Calculations on a neutral silicon-on-germanium antisite (4-fold site) in GeSiC₃ (space group Cm) (30-atom supercell, elemental reference states) with PBEsol yield a formation energy of -0.9 eV.
Calculations on Tl3La2UTe6 (space group C2/m) with r²SCAN+rVV10 yield a distance between the nearest uranium and tellurium atoms of 3.17 angstrom, a distance between the nearest lanthanum and tellurium atoms of 3.22 angstrom and a distance between the nearest thallium and tellurium atoms of 3.45 angstrom.
With r2SCAN, we obtain for InPd₂Zr₂Sb (space group I4̄2d) a splitting of the top two valence bands of 0.00 eV.
Calculations on AcKS₂ (space group Fd3̄m) with r²SCAN+rVV10 yield an atomic volume of 31 A^3/atom.
Calculations on Y2Au6Ga (space group P-3m1) with r2SCAN yield a product of resistivity and electron mean free path along the least favourable axis of 18.4 ×10⁻¹⁶ Ω m².
Calculations on C6H17AsN2O5 (space group P-1) with r²SCAN+rVV10 shifted to the HSE06 gap yield a direct-transition absorption onset at α = 1 × 10⁴ cm⁻¹ of 6.00 eV, a calculated offset of the absorption onset above the band gap of 0.41 eV, a direct-transition absorption onset at α = 10 × 10⁴ cm⁻¹ of 7.26 eV, an α at 589 nm (direct transitions only) of 0.00 per μm and an ideal solar conversion efficiency of a 0.5 micron thick PV cell without phonon-assisted absorption of 0.0 %.
Calculations on Sn₂CuPt₉ (space group P4/mmm) with r2SCAN yield an unscreened Drude ħω_p of 3.72 eV, a smallest principal Drude plasma energy ħω_p of 2.78 eV, a lowest plasmon excitation energy of 23.00 eV, a LSPR quality factor −ε′/ε″ (λ = 633 nm) of 0.17, a solar energy absorption of an opaque layer of 38 % and a visible light transmittance of a 10 nm film of 14 %.
With r2SCAN, we obtain for Na2NpTeO7 (space group Ama2) a V_zz(Te) of 21.5 ×10²¹ V/m² and a η_Q(Te) of 0.06.